Calculations on Ba2InGa2As4 [#12] with r2SCAN+rVV10 (remark: metallic, and in good metals electrons carry most of the heat) yield a B/G of 2.22, a longitudinal sound velocity of 3.65 km s⁻¹, a shear wave velocity of 1.93 km s⁻¹, an average speed of sound of 2.16 km s⁻¹, a ΘD of 217 K and a κL,min of 0.47 W m-1 K-1.